DFT results

* Sr2Pt4Bi3Sb (P-4m2): r2SCAN+rVV10 unscreened plasma frequency 3.72 eV, Fermi velocity vF (rms) 5.01 ×10⁵ m/s, product of resistivity and mean free path 21.0 ×10⁻¹⁶ Ω m², smallest principal plasma frequency 2.04 eV, Drude plasma energy (maximum over directions) 4.33 eV, resistivity × MFP along the best axis 15.8 ×10⁻¹⁶ Ω m²
* MnNi2Pd6 (C2/m): r2SCAN meta-GGA unscreened plasma frequency 4.44 eV, Fermi velocity vF (rms) 4.47 ×10⁵ m/s, product of resistivity and mean free path 14.6 ×10⁻¹⁶ Ω m², smallest principal plasma frequency 4.32 eV, Drude plasma energy (maximum over directions) 4.67 eV, resistivity × MFP along the best axis 13.6 ×10⁻¹⁶ Ω m²